Computed values

tetragonal Mg4MnTe4Se (I-4)
functional: r2SCAN+rVV10 and HSE06
remark: signs depend on the cell's orientation
piezoelectric strain coefficient (d14): 6.0 pC/N
piezoelectric strain coefficient (d15): 4.6 pC/N
piezoelectric strain coefficient (d31): 2.5 pC/N
piezoelectric strain coefficient (d36): 5.8 pC/N

monoclinic Ti2Nb3Cu2 (C2/m)
functional: r2SCAN meta-GGA
site moments (Ti): 0.57 μB
site moments (Cu): 0.04 μB

Po2Bi2S, 2D sheet, 2L, θ = 180°, Po atop Po
functional: rev-vdW-DF2
electron affinity: 4.58 eV

(100)-oriented triclinic ThGe4S6 surface (P-1)
functional: r2SCAN+rVV10
surface energy: 0.15 J/m²